* MnSbO3(OH) (space group P21): r²SCAN total magnetic moment per formula unit 0.00 μB
* LuScO3 (space group Pnma): GGA-PBE total magnetic moment per formula unit 0.00 μB
* MnF₂ (space group P-3m1): r2SCAN+rVV10 (remark: the magnetic order is undecided) total magnetic moment per formula unit 5.00 μB
* TiSnO₄ (space group Pc): r²SCAN total magnetic moment per formula unit 0.00 μB
* α-quartz BeF₂: HSE total magnetic moment per formula unit 0.00 μB
* PbAl₄O₇ (space group Pmn2₁): r²SCAN total magnetic moment per formula unit 0.00 μB
* Sc2S3 (space group P63/m): r²SCAN total magnetic moment per formula unit 0.00 μB
* Sr₂CoN₂O₈ (space group C2/m): GGA-PBEsol (remark: another spin order may be lower) total magnetic moment per formula unit 1.00 μB
* K₂CoF₆ (space group Fm-3m): r2SCAN+U (remark: the magnetic order is undecided) total magnetic moment per formula unit 1.00 μB
* NaLa₆Hf₁₀Se₆S₂₀ (space group C2/m): r²SCAN total magnetic moment per formula unit 0.00 μB
* Fe₃Co₂PdNi₆ (space group Pm): LDA (remark: another spin order may be lower) total magnetic moment per formula unit 14.61 μB
* CuNb₂Se₄ (space group Pnnm): r2SCAN+rVV10 total magnetic moment per formula unit 0.00 μB
* Pd3Co3Ni (space group I4mm): r²SCAN (remark: another spin order may be lower) total magnetic moment per formula unit 7.49 μB
* CuCdF₄ (space group I4/mcm): r2SCAN+rVV10 (remark: the magnetic order is undecided) total magnetic moment per formula unit 1.00 μB
* PrRhSi (space group P2₁3): r²SCAN (remark: 4f moments left out) total magnetic moment per formula unit 0.00 μB
* V13Fe3 (space group Amm2): r²SCAN total magnetic moment per formula unit 0.99 μB
* LiCrHfSe₄ (space group P2/m): r²SCAN total magnetic moment per formula unit 0.00 μB
* Ba₃AgPuS₆ (space group R-3c): r2SCAN+rVV10 total magnetic moment per formula unit 0.00 μB
* CoPtAg₂Al₄ (space group P4mm): PBEsol+SOC (remark: another spin order may be lower) total magnetic moment per formula unit 0.60 μB
* SrGeN (space group P4/nmm): r²SCAN total magnetic moment per formula unit 0.00 μB
* LiTl₂F₃ (space group Cmcm): HSEsol total magnetic moment per formula unit 0.00 μB
* Ag₂Be₉S₁₀ (space group P-4m2): r²SCAN total magnetic moment per formula unit 0.00 μB
* TiPtSi (space group F-43m): r²SCAN total magnetic moment per formula unit 0.00 μB
* CsCd2As2 (space group I4/mmm): r²SCAN total magnetic moment per formula unit 0.00 μB
* CsCu2NbSe2S2 (space group Ama2): r2SCAN+rVV10 total magnetic moment per formula unit 0.00 μB
* EuAg5 (space group P6/mmm): GGA-PBE total magnetic moment per formula unit 7.15 μB
* KTaVO₅ (space group C2/c): r2SCAN+U total magnetic moment per formula unit 0.00 μB
* BaMgSbF (space group P4/nmm): r2SCAN+rVV10 total magnetic moment per formula unit 0.00 μB
* AsCl₂F (space group P2₁2₁2₁): r2SCAN+rVV10 total magnetic moment per formula unit 0.00 μB
* CaHo₂ZrN₄ (space group Fmm2): r²SCAN (remark: 4f moments left out) total magnetic moment per formula unit 0.00 μB
* Co₂Pd₂Fe₃ (space group I4mm): GGA-PBEsol (remark: another spin order may be lower) total magnetic moment per formula unit 12.26 μB
* Au2RuMoO6 (space group Pc): r²SCAN total magnetic moment per formula unit 0.00 μB